LiNiMn₂F₇ (Imma)
functional: r2SCAN+U
volume of the unit cell (Z = 4): 498.5 Å³

Mg2SnGeO6 (R3)
functional: GGA-PBEsol
volume of the unit cell (hexagonal axes): 311.2 Å³
number of formula units Z: 3

Al₃S₄ (C2/m)
functional: r2SCAN+D4
volume of the unit cell (14 atoms): 242.7 Å³

Zn2In3GaO8 (R-3m)
functional: HSE
volume of the unit cell (hexagonal axes, 42 atoms): 508.6 Å³

AlPSSe₃ (P1)
functional: r²SCAN
volume of the unit cell (Z = 1): 155.0 Å³
volume per atom: 25.83 Å³

NdRh2In7 (P4/mmm)
functional: r²SCAN
volume of the unit cell: 232.7 Å³
number of formula units Z: 1

ZrCrIr₆ (P4/mmm)
functional: r²SCAN
volume of the unit cell: 118.0 Å³
number of atoms in the cell: 8

Dy₃NiAlS₇ (P6₃)
functional: r²SCAN
volume of the unit cell (Z = 2): 484.6 Å³